Calculated properties

amorphous Nb58Si42 oxide by r2SCAN+rVV10 (remark: a learned potential made the glass; the cells have voids) → vibrational entropy (300 K) 2.12 k_B per atom, energy of zero-point motion 84.6 meV per atom
amorphous Fe42Co34B24 by r2SCAN (remark: a learned potential made the glass) → vibrational entropy (300 K) 2.87 k_B per atom, energy of zero-point motion 51.5 meV per atom
Si62B30C8 glass (ρ = 2.505 g/cm³) by r2SCAN+rVV10 (remark: a learned potential made the glass) → vibrational entropy (300 K) 1.94 k_B per atom, energy of zero-point motion 78.4 meV per atom
Al0.56Hf0.33Si0.11O0.69N0.69 glass by r2SCAN+rVV10 (remark: a learned potential made the glass) → vibrational entropy (300 K) 1.86 k_B per atom, energy of zero-point motion 85.8 meV per atom
Co50W50 glass by r2SCAN (remark: a learned potential made the glass; some cells are partly ordered) → vibrational entropy (300 K) 4.05 k_B per atom, energy of zero-point motion 31.5 meV per atom
Fe48Co22Ni19P11 glass (at.%) by r2SCAN (remark: a learned potential made the glass) → vibrational entropy (300 K) 3.49 k_B per atom, energy of zero-point motion 38.2 meV per atom
Ge29As34S37 glass (at.%) by r2SCAN+rVV10 (remark: a learned potential made the glass) → vibrational entropy (300 K) 4.03 k_B per atom, energy of zero-point motion 35.8 meV per atom
amorphous Sb22Ge12S53Se13 by r2SCAN+rVV10 (remark: a learned potential made the glass) → vibrational entropy (300 K) 4.31 k_B per atom, energy of zero-point motion 34.8 meV per atom
amorphous In75Sn15Ga10 oxide by r2SCAN+rVV10 (remark: a learned potential made the glass) → vibrational entropy (300 K) 2.61 k_B per atom, energy of zero-point motion 62.4 meV per atom
amorphous Ge50Si11Sn9S30 by r2SCAN+rVV10 (remark: a learned potential made the glass) → vibrational entropy (300 K) 3.90 k_B per atom, energy of zero-point motion 37.7 meV per atom
amorphous Al60Mg33Si7 oxide by r2SCAN+rVV10 (remark: a learned potential made the glass) → vibrational entropy (300 K) 1.70 k_B per atom, energy of zero-point motion 87.4 meV per atom
amorphous Sb10Ge7Se83 by r2SCAN+rVV10 (remark: a learned potential made the glass) → vibrational entropy (300 K) 5.29 k_B per atom, energy of zero-point motion 24.4 meV per atom